Calculated properties

formula	space group	case	functional	azimuthally averaged tensile surface stress [N/m]
Cd8Sr3Ge4	No. 139	(101) face, half a layer of Sr termination above Cd and Cd	r²SCAN	0.6
Cr4AlB6	Cmmm	(010) surface, ending in half a plane of Al over Cr	r²SCAN	1.4
BPS4	No. 23	(010) face, 2 S termination above BP	r2SCAN+rVV10	0.0
Fe2MoB4	No. 71	(112) face, B termination above FeB	r²SCAN	2.9
Gd2US5	Pnma	(001) surface, ending in S over S and 2 S	r²SCAN	1.4
InLu2	No. 194	(10-10) face, half a layer of Lu termination above LuIn	r²SCAN	0.7
Eu3As2S8	No. 167	(0001) face, As termination above 3 S	r2SCAN+rVV10	1.7
Fe2MnGa	I4/mmm	(112) surface, ending in Fe2MnGa over Fe2MnGa	r²SCAN	1.8
CdCu2GeTe2Se2	No. 5	(001) face, half a layer of Cd termination above Te	r2SCAN+rVV10	0.2
Mn2YGe2	No. 139	(103) face, Mn termination above Ge	r²SCAN	1.2
Al5Rh6Mg	No. 71	(100) face, Al5Rh6Mg termination above Al5Rh6Mg	r²SCAN	2.7
NiSrGe2	No. 63	(001) face, NiSrGe2 termination above NiSrGe2	r²SCAN	2.2
C16 NiZr2	No. 140	(211) face, Ni termination above Zr	r²SCAN	1.1
A15 SnZr3	No. 223	(110) face, half a layer of Sn termination above Zr	r²SCAN	1.8
Hf2N	Pnnm	(010) surface, ending in Hf over N	r²SCAN	3.5
Ni3Si	No. 221	(111) face, Ni3Si termination above Ni3Si	r²SCAN	3.3